Simulation summary

At the r2SCAN meta-GGA level, NaCaBi (space group Pnma) (temperature: 300) shows a largest eigenvalue of κ_lat (r2SCAN, phonon BTE, T = 300 K) of 1.82 W/m-K, a 300 K lattice thermal conductivity (LTC) in the lowest-κ direction from r2SCAN Boltzmann transport calculations of 1.64 W/m-K, a lattice thermal conductivity anisotropy ratio κ_max/κ_min at 300 K (BTE, r2SCAN) of 1.12, an isotopically pure average lattice thermal conductivity at 300 K (r2SCAN, BTE) of 1.71 W/m-K, an average relative linewidth ⟨Γ/ω⟩ at 300 K from the r2SCAN phonon Boltzmann equation of 2.4 % and a phonon mean free path at 50% cumulative lattice thermal conductivity at 300 K (BTE, r2SCAN) of 37.3 nm.
According to r2SCAN meta-GGA, Mg2TiO4 (space group Pnma) (temperature: 300) has a largest eigenvalue of κ_lat (r2SCAN, phonon BTE, T = 300 K) of 6.00 W/m-K, an isotopically pure average lattice thermal conductivity at 300 K (r2SCAN, BTE) of 5.10 W/m-K, a 4-phonon to total scattering rate ratio for heat-carrying modes (phonon BTE, r2SCAN, 300 K) of 7 % and a phonon mean free path at 50% cumulative lattice thermal conductivity at 300 K (BTE, r2SCAN) of 16.3 nm.